Computed values

formula	space group	theory	result
Yb2Ge2O7	Fd-3m	r2SCAN	formation enthalpy -2.7 eV per atom
AsK$_2$Tl	P2$_1$/m, monoclinic	r2SCAN+rVV10 shifted to the HSE06 gap	RI at 589 nm (40° from the c axis) 2.49; refractive index along the b axis at 589 nm 2.99; real part of the refractive index at 589 nm with the electric field 20° off the a axis 2.72